First-principles data

| Formula | Space group | Method | Remark | Result | experiment |
|---|---|---|---|---|---|
| MnSeO4 | Pmn21 | r2SCAN+U | - | energy above hull 82 meV/atom; density 4.32 g/cm³ | MnSeO4 (α, NiSO4 type, Cmcm): density 4.311 g/cm³ (X-ray density) |
| triclinic AsTeS₂ | P1 | r2SCAN+rVV10 | - | energy above hull 63 meV/atom; cohesive energy 2.97 eV/atom; density 3.81 g/cm³; formation energy with spin-orbit coupling -0.045 eV/atom | - |
| tetragonal Ni₄Zr₂HfSb₄ | I-42m | DFT-r2SCAN | - | energy above hull 1 meV/atom; cohesive energy 4.94 eV/atom; density 8.17 g/cm³; formation energy with spin-orbit coupling -0.708 eV/atom | - |
| Pu5Pt3 | P63/mcm | DFT-r2SCAN | One compound that might be among its lowest competing phases, Pu31Pt20 (space group I4/mcm, with 102 atoms in its primitive cell), went uncalculated, so the energy above the hull may be too low | energy above hull 6 meV/atom | - |